Calculated properties

Q: What does r2SCAN+U give for Mg₃₀AlTiO₃₂ in P4/mmm?
A: The formation enthalpy is -2.99 eV/atom.

Task: estimate the DFT (LDA) result for WMoIrRu in Pmmm.
Answer: formation enthalpy -0.15 eV/atom

Q: What does DFT (r2SCAN) give for Cd4SSe3 in Amm2?
A: The formation enthalpy is -0.76 eV/atom.

Q: What does HSEsol give for BaMg16Zn15Te32 in P1?
A: The formation enthalpy is -0.81 eV/atom.

Q: What does SevenNet-0 (machine-learned potential) give for ordered CdSe₀.₂₅Te₀.₇₅ in P4/mmm?
A: The formation enthalpy is -0.34 eV/atom.

Task: estimate the DFT-PBEsol result for ordered Ag₂ZnSiSe₁.₅S₂.₅ in P1.
Answer: formation enthalpy -0.44 eV/atom

Task: estimate the DFT-PBE result for orthoferrosilite (ferrous metasilicate).
Answer: formation enthalpy -2.00 eV/atom
In experiments on it, the formation enthalpy is -1194 kJ/mol (ferrosilite, 298 K).

Task: estimate the DFT (LDA) result for SrCo₂B₂ in Fddd (remark: doubtful: it includes the strain energy of another functional's geometry).
Answer: formation enthalpy -0.34 eV/atom

Q: What does hybrid DFT (HSE06) give for NbNiSn in P6₃/mmc (remark: doubtful: it includes the strain energy of another functional's geometry)?
A: The formation enthalpy is -0.24 eV/atom.

Q: What does DFT (r2SCAN) give for CaNi4Ga2 in P42/mnm?
A: The formation enthalpy is -0.34 eV/atom.

Q: What does AM05 give for Ba₃FeNb₂O₉ in P-3m1 (remark: doubtful: it includes the strain energy of another functional's geometry)?
A: The formation enthalpy is -2.81 eV/atom.

Q: What does rVV10 give for MgSn3O4 in Pmm2?
A: The formation enthalpy is -1.67 eV/atom.